DFT results

## AgBSi4N4 (space group P-43m)
GGA-PBEsol results
harmonic mean of the directional hole effective masses: 1.081 m₀

## orthorhombic Al₆W (space group Cmcm)
r²SCAN results
colour parameter L*: 79
CIELAB a*: 1
CIELAB b*: -2
C* value in CIELAB color space: 2

## monoclinic S₄SnTi₂ (space group C2/m)
r²SCAN results
average Bader charge of Ti: 1.76 e
average Bader charge of Sn: 0.95 e
average Bader charge of S: -1.12 e

## orthorhombic CoIrNbRu (space group Pmmm)
r²SCAN results
elastic constant C44: 200 GPa
elastic constant C55: 180 GPa
elastic constant C66: 173 GPa